Mg2TeO5 (space group Cmcm)
functional: r2SCAN+rVV10
formation enthalpy: -2.13 eV per atom

bütschliite K2Ca(CO3)2
functional: GGA-PBE
formation enthalpy: -2.02 eV per atom

La3Ir2PdSn3 (space group P-62m)
functional: r²SCAN
formation enthalpy: -0.90 eV per atom

thorium monosulphide (space group Fm-3m)
functional: GGA-PBEsol
formation enthalpy: -1.95 eV per atom
measured: formation enthalpy -399.6 kJ/mol (cubic, 298 K)

Cs2MnSnTe4 (space group Fddd)
functional: r2SCAN+rVV10
formation enthalpy: -0.82 eV per atom

ZnGa2SiP4 (space group I-42m)
functional: HSE
formation enthalpy: -0.45 eV per atom

Zr3TiO8 (space group P-43m)
functional: SCAN
formation enthalpy: -3.73 eV per atom

MgZn2O3 (space group I-4m2)
functional: r²SCAN
remark: doubtful: it includes the strain energy of another functional's geometry
formation enthalpy: -2.07 eV per atom

K2NaInI4 (space group P2/m)
functional: LDA
remark: doubtful: it includes the strain energy of another functional's geometry
formation enthalpy: -1.37 eV per atom

Mo5PtAl2 (space group P-4m2)
functional: HSE
remark: doubtful: it includes the strain energy of another functional's geometry
formation enthalpy: -0.19 eV per atom

C8H2O4Cl4 (space group P2_1/c)
functional: r2SCAN+rVV10
formation enthalpy: -0.50 eV per atom

ZrSnS2Se2 (space group P-3m1)
functional: r2SCAN+rVV10
formation enthalpy: -1.08 eV per atom

Pd3Pt3GeSi2 (space group P-6)
functional: SevenNet-0 (machine-learned potential)
formation enthalpy: -0.66 eV per atom

Y3ScIn4O12 (space group Pm)
functional: GGA-PBEsol
formation enthalpy: -2.57 eV per atom

SrCaAg (space group I4mm)
functional: optPBE-vdW
formation enthalpy: -0.24 eV per atom

GeBiSe3 (space group P-31m)
functional: HSE06+D3(BJ)
formation enthalpy: -0.36 eV per atom

K2BeCl4 (space group P21/m)
functional: r2SCAN+rVV10
formation enthalpy: -2.11 eV per atom
measured: K2BeCl4 (phase not stated): formation enthalpy -1406.7 kJ/mol (298 K)

Pb3ZnTe4 (space group P-43m)
functional: GGA-PBEsol
formation enthalpy: -0.12 eV per atom

MnTi4Se8 (space group C2/m)
functional: r²SCAN
formation enthalpy: -1.28 eV per atom

Rb2LiAlP2 (space group Ibam)
functional: r2SCAN+rVV10
formation enthalpy: -0.77 eV per atom

SrMg4InPd2 (space group Immm)
functional: r²SCAN
formation enthalpy: -0.46 eV per atom

MgPd5In4 (space group P4/mmm)
functional: r²SCAN
formation enthalpy: -0.60 eV per atom

Ca2Ga3Zn (space group Cm)
functional: r²SCAN
formation enthalpy: -0.55 eV per atom

Sr2NiAuAs2 (space group P-6m2)
functional: r²SCAN
formation enthalpy: -0.92 eV per atom

NiMo(BO3)2 (space group R-3)
functional: r2SCAN+U
formation enthalpy: -2.21 eV per atom

Mo3N2 (space group R-3m)
functional: r²SCAN
formation enthalpy: -0.42 eV per atom

Fe0.5Mn0.5Si (space group P2_13), statistically disordered mixed crystal
functional: r²SCAN
formation enthalpy: -0.30 eV per atom

low gallium albite (NaGaSi3O8)
functional: r²SCAN
formation enthalpy: -2.77 eV per atom

Hg4SSe2Te (space group P4/mmm)
functional: BLYP
formation enthalpy: -0.13 eV per atom

Ac2Be2O5 (space group C2/c)
functional: r²SCAN
formation enthalpy: -3.33 eV per atom

Rb3CeY2S6 (space group C2/m)
functional: r2SCAN+rVV10
formation enthalpy: -2.16 eV per atom

TaFe4In (space group F-43m)
functional: r²SCAN
formation enthalpy: -0.01 eV per atom